Simulation summary

Cd2Si2AsP3 (C2) / r2SCAN meta-GGA / stiffness coefficient c11 130 GPa / stiffness coefficient c12 61.7 GPa / stiffness coefficient c13 42.1 GPa / stiffness coefficient c22 120 GPa / stiffness coefficient c23 57.9 GPa / stiffness coefficient c33 138 GPa
ZrSiTe₄ (Cmc2₁) / r2SCAN+rVV10 / stiffness coefficient c44 21.1 GPa / stiffness coefficient c55 23.3 GPa / stiffness coefficient c66 14.7 GPa
Mn₂ScB₂ (I4/mmm) / r2SCAN meta-GGA / stiffness coefficient c11 238 GPa / stiffness coefficient c12 117 GPa / stiffness coefficient c13 51.6 GPa / stiffness coefficient c33 390 GPa / stiffness coefficient c44 149 GPa / stiffness coefficient c66 131 GPa
RuCa₃O₆ (R3̄) / r2SCAN meta-GGA / stiffness coefficient c15 8.8 GPa
ZnBi₂Se₄ (C2/m) / r2SCAN+rVV10 / stiffness coefficient c44 6.3 GPa / stiffness coefficient c55 17.0 GPa / stiffness coefficient c66 30.1 GPa / stiffness coefficient c15 -3.1 GPa / stiffness coefficient c25 0.3 GPa / stiffness coefficient c35 -1.0 GPa
Co₄ZrGe₆ (I4̄2m) / r2SCAN meta-GGA / stiffness coefficient c11 259 GPa / stiffness coefficient c12 79.0 GPa / stiffness coefficient c13 102 GPa / stiffness coefficient c33 277 GPa / stiffness coefficient c44 71.2 GPa / stiffness coefficient c66 16.2 GPa
Ga₄Sr₃ (Immm) / r2SCAN meta-GGA / stiffness coefficient c11 83.2 GPa / stiffness coefficient c12 22.9 GPa / stiffness coefficient c13 22.2 GPa / stiffness coefficient c22 57.4 GPa / stiffness coefficient c23 24.5 GPa / stiffness coefficient c33 57.0 GPa
SrGa₂Se₄O₁₂ (P1̄) / r2SCAN meta-GGA / stiffness coefficient c44 35.8 GPa / stiffness coefficient c55 37.0 GPa / stiffness coefficient c66 34.5 GPa / stiffness coefficient c14 -5.2 GPa / stiffness coefficient c15 2.7 GPa / stiffness coefficient c16 10.8 GPa
Ba₃GeO (Pm3̄m) / r2SCAN+rVV10 / stiffness coefficient c11 88.4 GPa / stiffness coefficient c12 22.2 GPa / stiffness coefficient c44 26.6 GPa
Ge₂MoO₆ (C2/c) / r2SCAN+U / stiffness coefficient c11 128 GPa / stiffness coefficient c12 57.2 GPa / stiffness coefficient c13 24.0 GPa / stiffness coefficient c22 161 GPa / stiffness coefficient c23 50.9 GPa / stiffness coefficient c33 187 GPa
CsOH·3H₂O (P2₁/c) / r2SCAN+rVV10 / stiffness coefficient c44 8.2 GPa / stiffness coefficient c55 7.1 GPa / stiffness coefficient c66 3.8 GPa / stiffness coefficient c15 -0.4 GPa / stiffness coefficient c25 -1.0 GPa / stiffness coefficient c35 1.1 GPa
YCo2AlC (Cmcm) / r2SCAN meta-GGA / stiffness coefficient c11 226 GPa / stiffness coefficient c12 94.7 GPa / stiffness coefficient c13 121 GPa / stiffness coefficient c22 277 GPa / stiffness coefficient c23 75.1 GPa / stiffness coefficient c33 255 GPa
Ba₂YbB₂O₆Cl (P2₁/m) / r2SCAN meta-GGA / stiffness coefficient c11 180 GPa / stiffness coefficient c12 45.0 GPa / stiffness coefficient c13 53.4 GPa / stiffness coefficient c22 164 GPa / stiffness coefficient c23 55.5 GPa / stiffness coefficient c33 86.9 GPa
Zn₄ZrHf (F4̄3m) / r2SCAN meta-GGA / stiffness coefficient c11 213 GPa / stiffness coefficient c12 70.2 GPa / stiffness coefficient c44 76.9 GPa
WInLaO₆ (P3̄1c) / r2SCAN meta-GGA / stiffness coefficient c11 244 GPa / stiffness coefficient c12 135 GPa / stiffness coefficient c13 94.6 GPa / stiffness coefficient c33 140 GPa / stiffness coefficient c44 50.5 GPa / stiffness coefficient c15 18.5 GPa
MgTiPd2Bi2 (I-42d) / r2SCAN meta-GGA / stiffness coefficient c11 132 GPa / stiffness coefficient c12 78.6 GPa / stiffness coefficient c13 75.9 GPa / stiffness coefficient c33 135 GPa / stiffness coefficient c44 42.2 GPa / stiffness coefficient c66 37.6 GPa
In₄Pd₅Sc (P4/mmm) / r2SCAN meta-GGA / stiffness coefficient c11 150 GPa / stiffness coefficient c12 121 GPa / stiffness coefficient c13 116 GPa / stiffness coefficient c33 159 GPa / stiffness coefficient c44 54.8 GPa / stiffness coefficient c66 62.5 GPa
Cu2As (P4/nmm) / r2SCAN meta-GGA / stiffness coefficient c11 163 GPa / stiffness coefficient c12 82.2 GPa / stiffness coefficient c13 97.7 GPa / stiffness coefficient c33 212 GPa / stiffness coefficient c44 24.8 GPa / stiffness coefficient c66 28.2 GPa
YMn3(BO3)4 (R3) / r2SCAN+U and HSE06 / stiffness coefficient c15 2.8 GPa
TaBr2F2 (Immm) / r2SCAN+rVV10 / stiffness coefficient c44 12.1 GPa / stiffness coefficient c55 10.2 GPa / stiffness coefficient c66 10.4 GPa
PtBa₂Si (P2₁/m) / r2SCAN meta-GGA (remark: elastically unstable) / stiffness coefficient c11 62.1 GPa / stiffness coefficient c12 25.6 GPa / stiffness coefficient c13 30.8 GPa / stiffness coefficient c22 92.0 GPa / stiffness coefficient c23 22.8 GPa / stiffness coefficient c33 62.4 GPa
Al₃Mg₃Sc₂ (Pm) / r2SCAN meta-GGA / stiffness coefficient c46 15.4 GPa
Mo₂Ta₂O₁₁ (R3̄m) / r2SCAN+rVV10 / stiffness coefficient c11 164 GPa / stiffness coefficient c12 79.3 GPa / stiffness coefficient c13 31.1 GPa / stiffness coefficient c33 37.7 GPa / stiffness coefficient c44 22.1 GPa / stiffness coefficient c14 -3.5 GPa
Ca2Pt2In (Immm) / r2SCAN meta-GGA / stiffness coefficient c11 159 GPa / stiffness coefficient c12 83.4 GPa / stiffness coefficient c13 56.5 GPa / stiffness coefficient c22 169 GPa / stiffness coefficient c23 38.9 GPa / stiffness coefficient c33 101 GPa